First-principles data

r2SCAN, of the electrons alone, at long wavelengths run on InI7 [P-1, triclinic] finished: double refraction = 1.274, optical refractive index = 2.574
HSE06, of the electrons alone, at long wavelengths run on Ca2RuC6 [R-3m] finished: double refraction = 0.407, optical refractive index = 2.401
r2SCANh, of the electrons alone, at long wavelengths run on LiHgPO4 [P-421m] finished: double refraction = 0.139, optical refractive index = 1.776
r2SCAN, of the electrons alone, at long wavelengths run on Al2O3 (alumina) [C2/m, monoclinic] finished: double refraction = 0.016, optical refractive index = 1.709; vs measured: Al2O3 (corundum, R-3c): size of the birefringence 0.008 (ruby and sapphire varieties); Al2O3 (sapphire, R-3c): refractive index 1.755 (single crystal, at 1010 nm, slightly birefringent)
HSE06, on the structure from r2SCAN, of the electrons alone, at long wavelengths run on YRuO4 [P21/c, monoclinic] finished: double refraction = 0.291, optical refractive index = 2.665
r2SCAN, of the electrons alone, at long wavelengths run on scheelite-type PbWO4 [I41/a] finished: double refraction = 0.062, optical refractive index = 2.138; vs measured: size of the birefringence 0.08 (stolzite, at 589 nm), refractive index 2.3 (single crystal)
r2SCANh, of the electrons alone, at long wavelengths run on ZnInGaTe4 [I-4] finished: double refraction = 0.017, optical refractive index = 2.868
r2SCANh, of the electrons alone, at long wavelengths run on Cs3Hf3Ge3SbO16 [R3m, rhombohedral] finished: double refraction = 0.009, optical refractive index = 1.585